Computed values

| crystal | space group | functional | result |
|---|---|---|---|
| orthorhombic KTl2AgF8 | Pmmm, No. 47 | r²SCAN | electron effective mass 0.51 m_e |
| orthorhombic Ag3ScGeO5 | Cmc2_1, No. 36 | r²SCAN | magnetic moment 0.00 μB/atom |
| Ba3Ag2Sn2 | C2/m | r²SCAN | elastic constant (C46) 1.0 GPa |
| tetragonal Lu2Pt2In | P4/mbm, No. 127 | optB88-vdW | volume 21.2 Å³/atom |